DFT results

monoclinic Ag1 Br5 Pd1 [C2/c, #15] was studied in DFT-HSE06, where its calculated smallest direct band-gap energy Eg,dir equals 0.37 eV. Within DFT-r2SCAN, monoclinic Cs4 Ga2 Sn1 Te8 Zn1 [Cc, #9] (temperature: 300) is found to have a κL,c(300 K) from DFT (r2SCAN) + phonon BTE of 0.17 W/(m K). monoclinic P2 Pm1 S7 Tl2 [C2/m, #12] was studied in DFT-HSE06 (remark: 4f levels left out), where its calculated smallest direct band-gap energy Eg,dir equals 3.04 eV, its calculated SOC-corrected band gap equals 2.99 eV and its calculated direct gap Eg,dir with spin-orbit coupling included equals 3.00 eV. trigonal Pt1 Se6 Sn2 [P3̄m1, #164] was studied in r²SCAN+rVV10, where its heat of formation equals -0.44 eV per atom. Within r²SCAN+U, triclinic Fe1 Mg1 O14 P4 V1 [P1, #1] is found to have a heat of formation of -2.49 eV per atom. Within DFT-r2SCAN, monoclinic Lu(CH₃ON)₂(HCO₂)₃ [C2, #5] is found to have a principal component of the electric field gradient at the nitrogen site of -5.30 ×10²¹ V/m², an electric field gradient asymmetry η at the nitrogen nucleus of 0.26, a magnitude of the N quadrupole coupling constant of 2.62 MHz, a highest-frequency N NQR line of 2.13 MHz, a principal component of the electric field gradient at the lutetium site of 4.41 ×10²¹ V/m² and an electric field gradient asymmetry η at the lutetium nucleus of 0.90. Holes in BeCdSi2As4 [I-4] was studied in r²SCAN + spin-orbit coupling, where its absolute Seebeck coefficient S(T = 300 K) at doping level N = 1e+18 cm⁻³ equals 405 μV/K, its absolute Seebeck coefficient S(T = 300 K) at doping level N = 1e+19 cm⁻³ equals 235 μV/K, its absolute Seebeck coefficient S(T = 300 K) at doping level N = 1e+20 cm⁻³ equals 121 μV/K and its absolute Seebeck coefficient S(T = 300 K) at doping level N = 1e+21 cm⁻³ equals 55 μV/K. Within DFT-r2SCAN, orthorhombic La2 Ni3 Si1 [Fmmm, #69] (remark: metallic, and in good metals electrons carry most of the heat) is found to have a bulk/shear modulus ratio of 4.57, a speed of sound (longitudinal) of 4.22 km/s, a shear wave velocity of 1.74 km/s, a Debye-averaged speed of sound of 1.97 km/s, a ΘD of 216 K and a lower limit of lattice thermal conductivity of 0.58 W/(m K). Within r²SCAN with HSE06 band edges, a vacancy on the aluminum sublattice in monoclinic Ag2 Al2 S3 Te1 [C2, #5] is found to have a ZPL energy for hole capture by the -2 charge state of 1.38 eV, a structural relaxation energy after a defect of charge -2 captures a hole of 0.16 eV, a luminescence band maximum for radiative capture of a hole by the defect with charge -2 of 1.23 eV and a spectral width of the emission at T = 300 K (h⁺ capture, initial q = -2) of 0.21 eV. cubic Au1 Be1 Li1 Zr1 [F4̄3m, #216] was studied in PET-OMAD-S+D3(BJ) (machine-learned potential), where its average volume per atom equals 14.5 Å³/atom. monoclinic In2 Mg3 Sn4 [C2/m, #12] was studied in DFT-r2SCAN, where its bare plasma frequency ωpl equals 6.50 eV, its √⟨v_F²⟩ equals 9.72 ×10⁵ m/s, its electrical resistivity times electron MFP equals 11.9 ×10⁻¹⁶ Ω m², its minimum plasma energy ħω_p equals 6.34 eV, its plasma frequency along the direction where it is highest equals 6.69 eV and its ρλ product along the best axis equals 11.3 ×10⁻¹⁶ Ω m². amorphous Sb22Te78 was studied in r²SCAN+rVV10 (remark: a learned potential made the glass), where its harmonic phonon specific heat at 100 K equals 0.170 J/(g K), its harmonic phonon specific heat at 150 K equals 0.184 J/(g K), its harmonic phonon specific heat at 200 K equals 0.189 J/(g K), its harmonic phonon specific heat at 250 K equals 0.192 J/(g K), its harmonic phonon specific heat at 300 K equals 0.194 J/(g K) and its harmonic phonon specific heat at 400 K equals 0.195 J/(g K). A neutral vacancy on the indium sublattice in tetragonal Cu1 In1 Se4 Sn1 [I4̄, #82] (In-rich limit) was studied in DFT-r2SCAN, where its formation enthalpy equals 3.58 eV. Within r²SCAN+rVV10, triclinic Bi(N₃)₃ (bismuth triazide) [P1̄, #2] is found to have a bulk/shear modulus ratio of 1.78, a speed of sound (longitudinal) of 3.32 km/s, a shear wave velocity of 1.88 km/s, a Debye-averaged speed of sound of 2.09 km/s, a ΘD of 262 K and a lower limit of lattice thermal conductivity of 0.70 W/(m K). monoclinic Br1 Mg1 Sb1 Te2 [C2/m, #12] was studied in DFT (LDA), where its average volume per atom equals 30.2 Å³/atom. Within r²SCAN+D3(BJ), rhombohedral Al1 Sb1 Se3 [R3m, #160] is found to have a lowest optical-branch frequency at the BZ center (negative for an imaginary mode) of 54.61 cm⁻¹. Within r²SCAN+D3(BJ), arsenic substituting for sulfur (site 5 of 5) in trigonal Hf2 S5 Se3 Zr2 [P3m1, #156] (site fraction 1/15) is found to have a calculated largest gap near EF of 0.256 eV and a calculated HOMO-LUMO gap of 0.022 eV. trigonal Cr2 Cs1 O8 Pd1 [P3̄, #147] was studied in DFT-r2SCAN, where its n(Cs 5p) per atom summed over filled states equals 5.9, its barycentre of the filled part of the Cs 5p band referenced to the valence band edge Ev equals -6.60 eV, its n(Pd 4d) per atom summed over filled states equals 7.9, its barycentre of the filled part of the Pd 4d band referenced to the valence band edge Ev equals -3.62 eV, its n(Cr 3d) per atom summed over filled states equals 3.9 and its barycentre of the filled part of the Cr 3d band referenced to the valence band edge Ev equals -4.65 eV. rhombohedral Hg3 Mg1 S2 Se2 [R3m, #160] (+2% isotropic strain within the (0001) plane) was studied in DFT-r2SCAN, where its out-of-plane strain ε⊥ for the (0001) orientation equals -1.783 %. Within vdW-DF3-opt2, orthorhombic Ge1 Se2 Sn1 [Pmc2₁, #26] is found to have an energy barrier for interlayer sliding of 6.71 meV/Å². tetragonal PdSi (palladium monosilicide) [P4/nmm, #129] was studied in DFT-r2SCAN, where its nearest-neighbour Pd–Si distance equals 2.45 Å. A neutral Pt vacancy (site 2 of 6) in W3Pt11 [Pm] (28-atom cell, Pt-rich) was studied in PET-MAD-S 1.6 (machine-learned potential), where its formation enthalpy equals 1.77 eV. A sheet of Li2ThBr6 [P-31m] (2 layers) was studied in r²SCAN+rVV10+SOC, where its energy of cleavage equals 0.19 J m-2. Within DFT-r2SCAN, tetragonal Al1 Sc2 Zr1 [I4/mmm, #139] is found to have a 450 nm reflectance of 49 %, a 550 nm reflectance of 61 %, a 633 nm reflectance of 54 % and a 650 nm reflectance of 55 %.